Compound & Symmetry & Method & Result \\
\hline
Ge2As2Te5 & P-3m1 & rev-vdW-DF2 & volume of the unit cell (9 atoms) 248.7 Å³ \\
HgNi$_{4}$Hf & F-43m & TM & volume of the unit cell (Z = 4) 313.5 Å³; volume per atom 13.06 Å³ \\
AlRh$_{2}$Np$_{2}$ & P4/mbm & r²SCAN & volume of the unit cell (10 atoms) 200.7 Å³; volume per atom 20.07 Å³ \\
B2 RhGa & Pm-3m & r²SCAN & volume of the unit cell (Z = 1) 27.08 Å³; volume per atom 13.54 Å³ \\
CuPt-ordered In$_{2}$PAs & R3m & GGA-PBEsol & volume of the unit cell (hexagonal axes) 321.5 Å³; number of formula units Z 3; volume per atom 26.79 Å³ \\
SnIrCo$_{2}$Sc$_{12}$Si$_{2}$ & Immm & r²SCAN & volume of the unit cell 727.9 Å³; number of atoms in the cell 36 \\
Ga$_{3}$AlO$_{6}$ & R3 & CHGNet 0.3.0 (machine-learned potential) & volume of the unit cell (hexagonal axes, 30 atoms) 290.5 Å³ \\
Ir$_{2}$Ba$_{7}$O$_{14}$ & P1 & r²SCAN & volume of the unit cell 431.7 Å³; number of formula units Z 1; volume per atom 18.77 Å³ \\
ZrScP$_{2}$ & R-3m & SG4 & volume of the unit cell (hexagonal axes) 214.6 Å³; number of atoms in the cell 12; volume per atom 17.88 Å³ \\
Ni$_{2}$Sc$_{2}$N$_{3}$I$_{3}$ & P-6m2 & PET-OMat-S (machine-learned potential) & volume of the unit cell (10 atoms) 191.5 Å³; volume per atom 19.15 Å³ \\
YFe6Sn6 & P6/mmm & r²SCAN & volume of the unit cell (Z = 1) 227.9 Å³ \\
InCuS$_{2}$ & P3m1 & PET-OMat-S+D3(BJ) (machine-learned potential) & volume of the unit cell 83.63 Å³; number of formula units Z 1 \\